| formula | symmetry | method | remark | magnetic moment [μB/formula unit] |
|---|---|---|---|---|
| VNiLiF7 | P-1 | r2SCAN+U | - | 0.00 |
| RuHfSr2O6 | P4/mmm | r2SCAN | another spin order may be lower | 2.00 |
| Lu3B2N3 | Cmmm | r2SCAN | - | 0.00 |
| Ti3BC2 | R-3m | r2SCAN | the magnetic order is undecided | 0.00 |
| GaZnNi | P63/mmc | r2SCAN | - | 0.00 |
| ZrMgSc4Si4 | P4/m | r2SCAN | - | 1.10 |
| CoFe3Sb2P6O24 | R3 | r2SCAN+U | - | 1.00 |
| Hg2U | P6/mmm | r2SCAN | other calculations of this phase find no net moment | 3.4 |
| Rh9RuV2 | P4/mmm | r2SCAN | - | 0.00 |
| BaSr3Ga2Nb2O12 | P42/mcm | r2SCAN | - | 0.00 |
| VLi6At8 | Fm-3m | r2SCAN+rVV10 | - | 0.00 |
| Ni3B2MnO8 | Pmc21 | r2SCAN | another spin order may be lower | 9.00 |
| PuCa2LiS4 | P2/m | r2SCAN | - | 5.00 |
| L12 Pt3Fe | Pm-3m | revTPSS | in its own antiferromagnetic order | 0.00 |
| YLa3S6 | R-3 | r2SCAN+rVV10 | - | 0.00 |
| Hf3TiFe8 | R3m | r2SCAN | - | 14.51 |